{"formula": "Ni2Cu4SnBi7", "sg": "Pm", "xc": "PBEsol", "unit cell volume [Å³]": 304.6, "number of formula units Z": 1}
{"formula": "Sm2Co7B3", "sg": "P6/mmm", "xc": "PBE", "unit cell volume (Z = 2) [Å³]": 284.6}
{"formula": "CaLaRuCu", "sg": "Amm2", "xc": "PBEsol", "unit cell volume (8 atoms) [Å³]": 178.7}
{"formula": "LaLu2Ag", "sg": "P4mm", "xc": "PBEsol", "unit cell volume [Å³]": 107.3, "number of formula units Z": 1}
{"formula": "Au2GeSb", "sg": "R3m", "xc": "PBEsol", "unit cell volume (hexagonal axes, Z = 3) [Å³]": 255.0}
{"formula": "La2TiZnTa2O2", "sg": "P-4m2", "xc": "PBEsol", "unit cell volume [Å³]": 163.5, "number of atoms in the cell": 8}
{"formula": "Ba2Ag", "sg": "I4/mmm", "xc": "LDA", "unit cell volume [Å³]": 229.9, "number of formula units Z": 2}
{"formula": "SnO", "sg": "Pmn2_1", "xc": "PBE+D3(BJ)", "unit cell volume (4 atoms) [Å³]": 74.53}
{"formula": "Mg2InSbN4", "sg": "Pmn2_1", "xc": "HSE06", "unit cell volume (16 atoms) [Å³]": 221.3}
{"formula": "AgAsCl", "sg": "P-3m1", "xc": "r2SCAN+rVV10", "unit cell volume (6 atoms) [Å³]": 142.4}
{"formula": "LaSb2", "sg": "P4/nmm", "xc": "HSEsol", "unit cell volume [Å³]": 175.5, "number of formula units Z": 2}
{"formula": "CdGeH3F3", "sg": "Pmmm", "xc": "PBEsol", "unit cell volume (8 atoms) [Å³]": 115.4}
{"formula": "C10H22Cl2CuN2", "sg": "C2", "xc": "r2SCAN+rVV10", "unit cell volume [Å³]": 618.6, "number of atoms in the cell": 74}
{"formula": "SrPd2Ge2", "sg": "I4/mmm", "xc": "SCAN", "unit cell volume [Å³]": 196.7, "number of atoms in the cell": 10, "volume per atom [Å³]": 19.67}
{"formula": "Cu7Sn3", "sg": "C2/m", "xc": "r²SCAN", "unit cell volume [Å³]": 297.2, "number of formula units Z": 2, "volume per atom [Å³]": 14.86}
{"formula": "CdBr2", "sg": "I-42d", "xc": "r2SCAN+rVV10", "unit cell volume [Å³]": 390.7, "number of formula units Z": 4}